Simulation summary

[r2SCAN+U] VNiNa2Cl6 [R3, No. 146]: unit-cell volume (hexagonal axes, 30 atoms) = 640.5 Å³
[PBEsol] ThCu2As2 [P-3m1]: unit-cell volume = 96.28 Å³, number of formula units Z = 1
[LDA] Ni2PdCuGe2 [P4mm, No. 99]: unit-cell volume (6 atoms) = 77.33 Å³
[HSE06] In3Cu2Ti3 [P-62m, No. 189] (remark: doubtful): unit-cell volume = 138.6 Å³, number of atoms in the cell = 8
[MACE-MPA-0 (machine-learned potential)] SnSi3 [P1]: unit-cell volume = 254.5 Å³, number of formula units Z = 3
[SevenNet-l3i5 (machine-learned potential)] Ba2N [P4/nmm]: unit-cell volume = 265.7 Å³, number of formula units Z = 2
[r2SCAN] Al4NPAs2 [Cm, No. 8]: unit-cell volume (Z = 2) = 296.1 Å³
[PBEsol] ZrTaBSn [P3m1]: unit-cell volume (16 atoms) = 275.5 Å³, volume per atom = 17.22 Å³
[PBEsol] Al4In2N3Sb3 [Cm, No. 8]: unit-cell volume = 490.4 Å³, number of formula units Z = 2, volume per atom = 20.43 Å³
[MS1] Mg4CaSrP2As2 [Cm, No. 8]: unit-cell volume (20 atoms) = 471.2 Å³, volume per atom = 23.56 Å³
[PET-MAD-S 1.6 (machine-learned potential)] Cd3MgTe3S [Cm, No. 8]: unit-cell volume = 511.5 Å³, number of atoms in the cell = 16, volume per atom = 31.97 Å³
[MS-PBEl] HgMgTe2 [P3m1, No. 156]: unit-cell volume = 279.8 Å³, number of formula units Z = 2
[r2SCAN] SnAl4Ag15 [P4/mmm, No. 123]: unit-cell volume = 342.2 Å³, number of atoms in the cell = 20
[r2SCAN+U] Mo2MnCaO8 [I-4m2, No. 119]: unit-cell volume (24 atoms) = 337.0 Å³, volume per atom = 14.04 Å³
[MS2] CaRbCsCl4 [I4mm, No. 107]: unit-cell volume = 485.3 Å³, number of atoms in the cell = 14
[r2SCAN+D4] germane [I-43m, No. 217]: unit-cell volume (Z = 2) = 147.3 Å³, volume per atom = 14.73 Å³
[r2SCAN] CrMo4W [P4/mmm, No. 123]: unit-cell volume (6 atoms) = 90.48 Å³
[r2SCAN] Ir3Rb2CsO6 [Cm, No. 8]: unit-cell volume = 347.5 Å³, number of formula units Z = 2, volume per atom = 14.48 Å³
[WC] CuHfP [P-6m2, No. 187]: unit-cell volume = 43.59 Å³, number of formula units Z = 1
[r2SCAN] Sc2Cs2Sb2O7 [P-3m1, No. 164]: unit-cell volume (Z = 1) = 295.6 Å³, volume per atom = 22.74 Å³
[r2SCAN+rVV10] NaCdAs [P63/mmc]: unit-cell volume = 140.6 Å³, number of atoms in the cell = 6
[LDA] Al3As2Sb [P3m1, No. 156]: unit-cell volume (6 atoms) = 145.7 Å³
[rVV10] Zr4HfS3Se7 [P3m1, No. 156]: unit-cell volume = 376.5 Å³, number of atoms in the cell = 15
[HSE06] TiAuIn [P63/mmc]: unit-cell volume = 110.4 Å³, number of formula units Z = 2